At the vdW-DF-cx level, WSnSe₄ in P6̄m2 shows a volume of the unit cell of 136.0 Å³ and a number of atoms in the cell of 6.
According to SevenNet-l3i5+D3(BJ) (machine-learned potential), InGa6As3Sb4 in R3m has a volume of the unit cell (hexagonal axes, Z = 3) of 1117 Å³.
According to r2SCAN+rVV10, BaHfS₃ (barium hafnium sulfide) in Pnma has a volume of the unit cell (Z = 4) of 487.2 Å³.
According to EAM (force field), Au5Cu3 in P4/mmm has a volume of the unit cell (Z = 1) of 120.6 Å³ and a volume per atom of 15.07 Å³.